DFT results

crystal & space group & method & free path beyond which half of the heat is carried at 300 K by the Boltzmann equation in HSE06 [nm] & share of the heat-carrying phonons' scattering that is by four-phonon collisions at 300 K by the Boltzmann equation in HSE06 [%] \\
\hline
MnSiO3 & C2/c & HSE06 & 3.5 & 14.7 \\